Calculations on C₂₆H₈F₂N₄S₄ (space group P1̄) with HSE06 yield a calculated electronic band gap of 0.78 eV.
With HSE06, we obtain for NpAc₂Tl₃S₆ (space group C2/m) a calculated electronic band gap of 2.31 eV.
With r2SCAN+rVV10, we obtain for Zr2TiTe6 (space group C2/m) a calculated electronic band gap of 0.00 eV.
With r2SCAN+rVV10, we obtain for Ag₇Te₃Se (space group Cm) a calculated electronic band gap of 0.00 eV.
Calculations on the (0001) surface of Sn₄AuCo₂ (space group R3̄m) (9.0 Å thin film) with r2SCAN yield a calculated electronic band gap of 0.00 eV.
Calculations on BaSb2O6 (space group P-31m) (start: r²SCAN) with GW (G0W0@r2SCAN) yield a calculated electronic band gap of 5.76 eV.
Calculations on Al₂CuAgTe₄ (space group I4̄) (ε_biax = +3% in the (100) plane) with HSE06 yield a calculated electronic band gap of 1.84 eV.
With r2SCAN, we obtain for SnTiSc₂C (space group P4/mmm) a calculated electronic band gap of 0.00 eV.
With r2SCAN, we obtain for SnAgK₂F₈ (space group P1̄) a calculated electronic band gap of 1.31 eV.
With HSE06, we obtain for Cs₃ScAs₂O₈ (space group P3̄m1) a calculated electronic band gap of 5.85 eV.
With HSE06, we obtain for KAcSe₂ (space group R3̄m) (-3% biaxial strain in (0001), no Poisson relaxation) a calculated electronic band gap of 3.13 eV.
Calculations on Pt5Al7 (space group Amm2) with SG4 yield a calculated electronic band gap of 0.00 eV.
Calculations on NpAgH₂Cl₈ (space group P1̄) with HSE06 yield a calculated electronic band gap of 1.54 eV.
With HSE06, we obtain for PtRh₂Ru₃ (space group C2/m) a calculated electronic band gap of 0.00 eV.
Calculations on Mn₂GaAlAs₄O₁₆ (space group C2) with HSE06 yield a calculated electronic band gap of 3.72 eV.
Calculations on Tl2MnSnSe4 (space group I-42m) with HSE06 yield a calculated electronic band gap of 1.19 eV.
Calculations on Mg₄CaSr₅Ba₆ (space group C2/m) (ε_biax = -1% in the (010) plane) with r2SCAN yield a calculated electronic band gap of 0.00 eV.
Calculations on CoNbB₄ (space group P6/mmm) with r2SCAN yield a calculated electronic band gap of 0.00 eV.
Calculations on Tl₂KCl₃ (space group Immm) with HSE06 yield a calculated electronic band gap of 3.85 eV.
With r2SCAN, we obtain for AlZr₄As (space group P4/mcc) a calculated electronic band gap of 0.00 eV.
Calculations on Tl3NbSe4 (space group I-43m) with DD-r2SCANH with spin-orbit coupling yield a calculated electronic band gap of 2.54 eV.
With HSE06, we obtain for Al₈Bi₈SrBa₁₅O₄₈ (space group R3m) a calculated electronic band gap of 1.44 eV.
With HSE06, we obtain for the (010) surface of WZnO₄ (space group P2₁/c) (4.7 Å thin film) (remark: doubtful: the cells may differ in a second way, such as a distortion that only some of them made, so their differences needn't come from the stated change) a calculated electronic band gap of 4.48 eV.
Calculations on MgAs₂ (space group I4₁22) (P = 3 GPa) with r2SCAN yield a calculated electronic band gap of 1.22 eV.
Calculations on Mg2Ir5ZnB2 (space group P4/mbm) with r2SCAN yield a calculated electronic band gap of 0.00 eV.
With HSE06, we obtain for Zr₂NaAsTe₂ (space group R3̄m) a calculated electronic band gap of 0.00 eV.
With r2SCAN, we obtain for ScAg2 (space group I4/mmm) a calculated electronic band gap of 0.00 eV.
Calculations on Sn₂SrS₄ (space group Pnma) with HSE06 yield a calculated electronic band gap of 2.06 eV.
With GW (G0W0@r2SCAN), we obtain for GeC (space group P3m1) (P = 6 GPa) a calculated electronic band gap of 2.58 eV.
Calculations on ScLa₂Te (space group Cmme) (at the lattice parameters of La₂BiTe) with HSE06 yield a calculated electronic band gap of 0.00 eV.
Calculations on SrMg2As2 (space group P-3m1) with GW (G0W0@r2SCAN) yield a calculated electronic band gap of 2.41 eV.
Calculations on SnAg₂Au₂Sb (space group R3m) with PBEsol yield a calculated electronic band gap of 0.00 eV.